Computed values

Crystal & Space group & Case & Method & Remark & Result \\
\hline
ZrCuSiAs-type LaZnAsO & P4/nmm & (101) surface, ending in As over ZnO, from the bulk band edges & HSE & - & surface electron affinity 3.5 eV \\
monoclinic Bi$_2$O$_2$Se (100) surface & C2/c, no. 15 & t$_{film}$ = 8.3 Å & GGA-PBEsol & - & surface electron affinity 2.8 eV \\
orthorhombic antiperovskite Ca$_3$SiO (001) surface & Pnma, no. 62 & terminated by 2 Ca over Ca, from the bulk band edges & HSE & The ionisation energy lies outside the usual range, so it may be wrong & surface electron affinity 1.2 eV \\
Al2PAs & Pca21 & (100) surface, 6.8 Å film & mTASK & - & surface electron affinity 3.0 eV \\
CuSbS3 & R-3 & (11-20) surface, ending in S over 2 S and Cu2Sb2, from the bulk band edges & r²SCAN+rVV10 & - & surface electron affinity 5.5 eV \\
cubic TiRu$_2$Si (111) surface & Fm$\bar{3}$m, no. 225 & terminated by Ru over Si, from the bulk band edges & HSE & - & surface electron affinity 3.1 eV \\
monoclinic Ba$_2$CuP$_2$O$_8$ (20$\bar{1}$) surface & C2/m, no. 12 & terminated by Ba over O, from the bulk band edges & r²SCAN & - & surface electron affinity 2.7 eV \\
BaAg2SnSe4 & I222 & (010) surface, ending in 2 Se over BaAg2Sn, from the bulk band edges & r²SCAN+rVV10 & - & surface electron affinity 4.4 eV \\
LiCaCoH6 & F-43m & (110) surface, 4.7 Å film & LAK & - & surface electron affinity 2.0 eV \\
ScAgTe2 & P-421m & (001) surface, 4.6 Å film & GGA-PBEsol & - & surface electron affinity 4.0 eV \\
tetragonal Cd$_2$TeSe (102) surface & I$\bar{4}$2d, no. 122 & terminated by Cd over Cd$_2$Te$_2$Se$_2$, from the bulk band edges & HSE & - & surface electron affinity 4.5 eV \\
AuCsTe & - & slab model of the (001) surface, thickness ~14 Å, Rb replacing the outermost Cs atoms & r²SCAN & - & electron affinity 2.3 eV \\
tetragonal TiZrSr$_2$O$_6$ (110) surface & I4/m, no. 87 & terminated by Sr$_2$O$_2$ over O, from the bulk band edges & HSE & - & surface electron affinity 0.7 eV \\
trigonal Al$_2$Mg$_2$Se$_5$ (0001) surface & P$\bar{3}$m1, no. 164 & terminated by Se over Al, from the bulk band edges & r²SCAN+rVV10 & - & surface electron affinity 3.4 eV \\
triclinic ZnP$_4$O$_{11}$ (010) surface & P$\bar{1}$, no. 2 & terminated by half a layer of O over O, half a layer of O and P$_2$O$_2$, from the bulk band edges & r²SCAN & - & surface electron affinity 4.3 eV \\
FeSbS & P21/c & (010) surface, ending in SbS over Fe, from the bulk band edges & HSE & - & surface electron affinity 4.0 eV \\
Ba5V3O12F & P63/m & (0001) surface, ending in half a plane of Ba over 3 O, from the bulk band edges & HSE & - & surface electron affinity 0.7 eV \\
tetragonal InCuSiS$_4$ (110) surface & I$\bar{4}$, no. 82 & terminated by S over CuIn, from the bulk band edges & HSE & - & surface electron affinity 4.4 eV \\
HgZn4SeTe4 & Cm & (010) surface, 6.4 Å film & HSE & - & surface electron affinity 3.4 eV \\
monoclinic LuH$_2$O$_2$Cl (010) surface & P2$_1$/m, no. 11 & t$_{film}$ = 6.9 Å & HSE12 & - & surface electron affinity 2.1 eV \\
TlCl & Fm-3m & (001) surface, 12.7 Å film & TASK & - & surface electron affinity 0.9 eV \\
monoclinic GaIn$_2$ScN$_4$ (010) surface & C2/m, no. 12 & t$_{film}$ = 6.4 Å & HSE & - & surface electron affinity 4.0 eV \\
YAlGeO5 & Pbam & (100) surface, ending in 2 O over Ge, 2 O, Y and Al2O2, from the bulk band edges & HSE & - & surface electron affinity 2.8 eV \\
tetragonal GaInAg$_2$Te$_4$ (110) surface & I$\bar{4}$, no. 82 & terminated by AgGaTe$_2$ over Te, from the bulk band edges & r²SCAN+rVV10 & - & surface electron affinity 4.5 eV \\